First-principles data

As measured, Ca3Fe2Si3O12 (Ia-3d) has a formation enthalpy of -5771 kJ/mol (andradite, 298.15 K). According to revTPSS, andradite (Ca3Fe2Si3O12) has an E_f of -2.61 eV per atom.
At the DFT-HSE06 level, BeGe4O9 [P21/m] shows an E_f of -1.84 eV per atom.
According to r2SCAN+U+rVV10, InCrBr4 [Cccm] has an E_f of -0.85 eV per atom.
At the DFT-r2SCAN level, GaGe3N5 [P21] shows an E_f of -0.20 eV per atom.
Measurements on MgF2 (P42/mnm) find a formation enthalpy of -263.5 kcal/mol, or -3.809 eV/atom (single crystal, 298 K). At the r2SCAN0 level, rutile magnesium difluoride shows an E_f of -3.93 eV per atom.
At the RPA@r2SCAN level, Cs2TeO4 [I4/mmm] shows an E_f of -1.51 eV per atom.
At the DFT-r2SCAN level, La3MgPt [C2/m] shows an E_f of -0.55 eV per atom.
At the DFT-r2SCAN level, LaAu4Ag2 [I4/mmm] shows an E_f of -0.48 eV per atom.
According to r2SCAN+rVV10, corrected for spin-orbit coupling, barium nickel tantalate [P-3m1] has an E_f of -3.12 eV per atom.
According to DFT-r2SCAN, Fe2MnGe [F-43m] has an E_f of -0.04 eV per atom.
According to DFT-r2SCAN, La3O3S [R-3] has an E_f of -3.33 eV per atom.
At the r2SCAN+rVV10 level, Na3GeSe3 [P21/c] shows an E_f of -1.03 eV per atom.
At the DFT-r2SCAN level, AuGaZrO4 [P-1] shows an E_f of -2.27 eV per atom.
According to SevenNet-l3i5 (machine-learned potential), La3LuLi4O4 [I4mm] (remark: doubtful: it relaxed to a cell whose proportions differ from the given one's by over 8%) has an E_f of -1.84 eV per atom.
At the DFT-r2SCAN level, Nd2HgO4 [C2/m] shows an E_f of -2.77 eV per atom.
According to r2SCAN+rVV10, Gd3MnI3 [P21/m] has an E_f of -1.03 eV per atom.